crystal  symmetry  functional  result
In3PSb2  P3m1  PET-MAD-S 1.6 (machine-learned potential)  volume of the conventional unit cell 190.3 Å³; number of formula units Z 1
HfNb2C2  Immm  GGA-PBEsol  volume of the conventional unit cell (Z = 2) 136.0 Å³
CoSb2O6  P42/mnm  GGA-PBE  volume of the conventional unit cell (Z = 2) 211.3 Å³
Sc2InAl2N5  C2/m  GGA-PBEsol  volume of the conventional unit cell 207.6 Å³; number of atoms in the cell 20
Sr2NCl  R-3m  AM05  volume of the conventional unit cell (hexagonal axes, 12 atoms) 273.8 Å³
Al3GaN2As2  Fmm2  GGA-PBE  volume of the conventional unit cell 521.9 Å³; number of formula units Z 4
ZnAl2O4 spinel  Fd-3m  r2SCAN+rVV10  volume of the conventional unit cell 524.2 Å³; number of atoms in the cell 56
InPO4  I41/amd  GGA-PBEsol  volume of the conventional unit cell (Z = 4) 265.7 Å³